compound; symmetry; case; functional; remark; result
spinel Sn3N4; Fd-3m; at 600 K; r²SCAN; -; "κph 19 W/(m·K); κL (isotopically pure) 19 W/(m·K); lattice thermal conductivity of a polycrystal with 100 nm grains 8.5 W/(m·K); lattice component of thermal diffusivity 6.5 mm²/s; heat capacity at constant volume (Cv) 2.88 MJ/(m³ K); anharmonic phonon linewidth as a percentage of phonon frequency (weighted by heat capacity) 1.6"
LaRhIrO6; #163; at 300 kelvin; r²SCAN; -; "lattice thermal conductivity (κl) along [100] 5.4 W/(m·K); lattice contribution to the b-axis thermal conductivity 5.4 W/(m·K); κL along c 4.2 W/(m·K)"
BeZnSn2As4; #121; at 600 kelvin; r²SCAN; -; "κph 8.9 W/(m·K); κL (isotopically pure) 9.1 W/(m·K); lattice thermal conductivity of a polycrystal with 100 nm grains 4.5 W/(m·K); lattice component of thermal diffusivity 5.2 mm²/s; heat capacity at constant volume (Cv) 1.70 MJ/(m³ K); anharmonic phonon linewidth as a percentage of phonon frequency (weighted by heat capacity) 1.5"
lanthanum oxyhydride; #129; at 300 kelvin; r²SCAN; -; "κph 12 W/(m·K); κL (isotopically pure) 12 W/(m·K); lattice thermal conductivity of a polycrystal with 100 nm grains 5.7 W/(m·K); lattice component of thermal diffusivity 6.7 mm²/s; heat capacity at constant volume (Cv) 1.83 MJ/(m³ K); anharmonic phonon linewidth as a percentage of phonon frequency (weighted by heat capacity) 2.0"
CdZnSeS; P3m1; at 300 K; r²SCAN; -; "lattice thermal conductivity (κl) along [100] 11 W/(m·K); lattice contribution to the b-axis thermal conductivity 11 W/(m·K); κL along c 9.9 W/(m·K)"
MgCo2V2O8; #12; at 600 kelvin; r²SCAN+U; -; "κph 3.7 W/(m·K); κL (isotopically pure) 3.7 W/(m·K); lattice thermal conductivity of a polycrystal with 100 nm grains 3.0 W/(m·K); lattice component of thermal diffusivity 1.1 mm²/s; heat capacity at constant volume (Cv) 3.44 MJ/(m³ K); anharmonic phonon linewidth as a percentage of phonon frequency (weighted by heat capacity) 4.2"
Sr2BN2I; #11; at 300 kelvin; r²SCAN; -; "κph 1.7 W/(m·K); κL (isotopically pure) 1.7 W/(m·K); lattice thermal conductivity of a polycrystal with 100 nm grains 1.4 W/(m·K); lattice component of thermal diffusivity 1.2 mm²/s; heat capacity at constant volume (Cv) 1.36 MJ/(m³ K); anharmonic phonon linewidth as a percentage of phonon frequency (weighted by heat capacity) 1.9"
triclinic cobalt metavanadate; -; at 600 kelvin; r²SCAN+U; -; "κph 2.7 W/(m·K); κL (isotopically pure) 2.7 W/(m·K); lattice thermal conductivity of a polycrystal with 100 nm grains 2.4 W/(m·K); lattice component of thermal diffusivity 0.80 mm²/s; heat capacity at constant volume (Cv) 3.39 MJ/(m³ K); anharmonic phonon linewidth as a percentage of phonon frequency (weighted by heat capacity) 4.3"
HfB2O5; P21/c; at 300 K; r²SCAN; -; "κph 13 W/(m·K); κL (isotopically pure) 13 W/(m·K); lattice thermal conductivity of a polycrystal with 100 nm grains 6.1 W/(m·K); lattice component of thermal diffusivity 4.8 mm²/s; heat capacity at constant volume (Cv) 2.68 MJ/(m³ K); anharmonic phonon linewidth as a percentage of phonon frequency (weighted by heat capacity) 0.88"
Na3VOS3; #36; at 300 kelvin; r²SCAN; -; "κph 1.4 W/(m·K); κL (isotopically pure) 1.4 W/(m·K); lattice thermal conductivity of a polycrystal with 100 nm grains 1.1 W/(m·K); lattice component of thermal diffusivity 0.79 mm²/s; heat capacity at constant volume (Cv) 1.73 MJ/(m³ K)"
Ti3SnO8; #3; at 600 kelvin; r²SCAN; -; "lattice thermal conductivity (κl) along [100] 4.3 W/(m·K); lattice contribution to the b-axis thermal conductivity 3.0 W/(m·K); κL along c 5.0 W/(m·K)"
Mn3SbTe3; #176; at 300 kelvin; r²SCAN+rVV10; "metallic, and in good metals electrons carry most of the heat; the lattice part leaves out scattering by electrons, so may be too high"; "κph 1.2 W/(m·K); κL (isotopically pure) 1.2 W/(m·K); lattice thermal conductivity of a polycrystal with 100 nm grains 0.94 W/(m·K); lattice component of thermal diffusivity 0.80 mm²/s; heat capacity at constant volume (Cv) 1.49 MJ/(m³ K); anharmonic phonon linewidth as a percentage of phonon frequency (weighted by heat capacity) 3.3"